CrGeSbO6 (space group P42nm, no. 102) by the RPA on the spins' coupling (on r2SCAN+U's orbitals) (remark: too small to rank the orders) → lead of parallel spins by the RPA -2 meV per magnetic atom
YMoO3 (space group Pnma, no. 62) by the RPA on the spins' coupling (on r2SCAN+U's orbitals) → lead of parallel spins by the RPA -95 meV per magnetic atom, coupling across one anion by the RPA -15.8 meV